With HSE06+D3, we obtain for Li<sub>6</sub>NBr<sub>3</sub> [R-3] a unit-cell volume (hexagonal axes) of 486.9 Å³, a number of formula units Z of 3 and a volume per atom of 16.23 Å³.
Calculations on TiZrS<sub>4</sub> [P-3m1] with rev-vdW-DF2 yield a unit cell volume of 124.3 Å³ and a number of formula units Z of 1.
Calculations on IrBaAs [P2<sub>1</sub>3] with r2SCAN+rVV10 yield a unit cell volume (Z = 4) of 296.4 Å³.
Calculations on SiC<sub>3</sub> [P31m] with GFN1-xTB (tight binding) yield a unit cell volume of 99.56 Å³ and a number of formula units Z of 3.
Calculations on SnGeSi [P3m1] with DFT (PBE) yield a volume of the conventional unit cell (12 atoms) of 318.9 Å³ and a volume per atom of 26.58 Å³.
Calculations on L12 PtFe<sub>3</sub> with MEAM (force field) yield a conventional cell volume of 50.44 Å³ and a number of atoms in the cell of 4.
Calculations on AlRhNbLi [F-43m] with DFT (PBEsol) yield a volume of the conventional unit cell (Z = 4) of 226.2 Å³.
Calculations on Al<sub>4</sub>PtIr<sub>3</sub> [P4/mmm] with DFT (PBEsol) yield a unit-cell volume of 109.2 Å³ and a number of formula units Z of 1.
With hybrid DFT (HSE06), we obtain for cesium lead bromide (CsPbBr<sub>3</sub>) [Cmcm] a cell volume (Z = 4) of 798.0 Å³.
With hybrid DFT (HSE06), we obtain for K<sub>2</sub>BrClF<sub>2</sub> [Fmm2] a cell volume V (Z = 4) of 575.0 Å³.
With hybrid DFT (HSE06), we obtain for Ta<sub>3</sub>Hf [P4/mmm] a cell volume of 75.80 Å³ and a number of atoms in the cell of 4.
With DFT (r2SCAN), we obtain for Al<sub>2</sub>In<sub>4</sub>NSb<sub>3</sub>As<sub>2</sub> [Pm] a unit-cell volume of 323.7 Å³ and a number of formula units Z of 1.
Calculations on NiSn(BO3)2 [R-3] with hybrid DFT (HSE06) yield a volume of the conventional unit cell (hexagonal axes, 30 atoms) of 283.8 Å³ and a volume per atom of 9.460 Å³.
With r2SCAN+rVV10, we obtain for Ba2AgScO4 [P4/mmm] a unit-cell volume (Z = 1) of 141.0 Å³ and a volume per atom of 17.63 Å³.
With PBE+D3(BJ), we obtain for B<sub>2</sub>AsSb [P-4m2] a cell volume of 62.68 Å³ and a number of formula units Z of 1.
Calculations on GaZn<sub>2</sub>Mn [P4/mmm] with DFT (r2SCAN) yield a volume of the conventional unit cell of 55.92 Å³ and a number of atoms in the cell of 4.
Calculations on monoclinic indium monoselenide [C2/m] with rev-vdW-DF2 yield a volume of the unit cell of 215.0 Å³, a number of atoms in the cell of 8 and a volume per atom of 26.87 Å³.
Calculations on manganese(II) oxide (MnO) [P-62m] with SOGGA11 yield a unit cell volume (6 atoms) of 71.83 Å³.
Calculations on GaPd<sub>4</sub>Y<sub>5</sub> [P4/mmm] with DFT (PBEsol) yield a volume of the conventional unit cell of 210.1 Å³ and a number of formula units Z of 1.
With r2SCAN+U, we obtain for In<sub>5</sub>Fe<sub>4</sub>MnO<sub>15</sub> [Cmcm] a unit-cell volume (100 atoms) of 1179 Å³.
With DFT (r2SCAN), we obtain for aluminum monoxycarbide (Al<sub>2</sub>CO) [Pna2<sub>1</sub>] a unit-cell volume (Z = 4) of 177.9 Å³.
With DFT (PBEsol), we obtain for BiLaLiAs [P4/nmm] a volume of the unit cell of 192.5 Å³ and a number of atoms in the cell of 8.
Calculations on α-beryllium sulfate with DFT (LDA) yield a volume of the unit cell of 134.8 Å³, a number of atoms in the cell of 12 and a volume per atom of 11.23 Å³.
With DFT (r2SCAN), we obtain for Ni<sub>2</sub>ErP<sub>2</sub> [I4/mmm] a unit cell volume of 136.5 Å³, a number of formula units Z of 2 and a volume per atom of 13.65 Å³.